Calculated properties

tetragonal RuIr2Ga4 (No. 139) by r2SCAN meta-GGA -> shear modulus 85.4 GPa, Young's modulus 224 GPa, Poisson ratio 0.31, density 12 g/cm³, hydrostatic bulk modulus 197 GPa, universal anisotropy index 0.06
triclinic Nb6V2W (No. 2) by r2SCAN meta-GGA -> energy of formation 0.0 eV/atom